Simulation summary

CsCl-type CoSi in No. 221
functional: DFT-PBEsol
total spin moment: 0.48 μB per formula unit

FeSbSe in No. 14
functional: optB88-vdW
net magnetic moment: 0.00 μB per formula unit

UHg2Rb2I6 in No. 12
functional: r²SCAN+rVV10
total magnetic moment per formula unit: 0.00 μB

Bi2BaSb in No. 123
functional: DFT-r2SCAN
total spin moment: 0.00 μB per formula unit

MnB3 in No. 12
functional: DFT-PBEsol
remark: other calculations of this phase find no net moment
total spin moment per formula unit: 0.87 μB

VFeO4 in No. 71
functional: LAK
net magnetic moment: 0.00 μB/formula unit

Ni5Cu4 in I4/mmm
functional: DFT-PBEsol
remark: doubtful
total magnetic moment per formula unit: 0.58 μB

WVSe2Te2 in No. 156
functional: PBE+D3(BJ)
remark: another spin order may be lower
magnetic moment: 0.83 μB/formula unit

GaAgGeSe4 in No. 82
functional: r²SCAN+rVV10
net magnetic moment: 0.00 μB/formula unit

InPO4 in No. 82
functional: DFT-PBE
net magnetic moment: 0.00 μB per formula unit

FeW2B2 in No. 127
functional: r²SCAN+SOC
remark: other calculations of this phase find no net moment
total magnetic moment: 2.11 μB/formula unit

rock-salt ZrN in Fm-3m
functional: r²SCAN+rVV10
net magnetic moment: 0.00 μB per formula unit

CrO in No. 131
functional: LDA+U
remark: not the ground state
total magnetic moment: 3.94 μB per formula unit

ZrCuCsS3 in No. 63
functional: DFT-r2SCAN
magnetic moment: 0.00 μB/formula unit

Mn3GeN2 in No. 194
functional: DFT-r2SCAN
remark: another spin order may be lower
net magnetic moment per formula unit: 11.01 μB

Mn2RbCs2F7 in No. 139
functional: PBE+U
net magnetic moment: 0.00 μB/formula unit